First-principles data

With r2SCAN+rVV10, we obtain for amorphous C31N28Si24H17 (2.571 g/cm3) (remark: a learned potential made the glass) a harmonic heat capacity (100 K) of 0.180 J/(g K), a harmonic heat capacity (150 K) of 0.345 J/(g K), a harmonic heat capacity (200 K) of 0.506 J/(g K), a harmonic heat capacity (250 K) of 0.654 J/(g K), a harmonic heat capacity (300 K) of 0.785 J/(g K) and a harmonic heat capacity (400 K) of 0.996 J/(g K). With DFT-r2SCAN, we obtain for YAlO3 (space group Imma) a distance to the next valence band of 0.09 eV.